First-principles data

Task: estimate the PBE+U result for ZnFe$_{3}$O$_{4}$ (C2/c).
Answer: total spin moment 0.00 μB per formula unit

Q: What does r2SCAN meta-GGA give for La$_{2}$C (R$\bar{3}$m)?
A: The total spin moment is 0.00 μB per formula unit.

Task: estimate the DFT (PBEsol) result for Co$_{2}$CuAl$_{2}$ (Cm) (remark: another spin order may be lower).
Answer: net magnetic moment 1.55 μB per formula unit

Q: What does r2SCAN meta-GGA give for Y4TaN5 (I4)?
A: The magnetic moment per formula unit is 0.00 μB.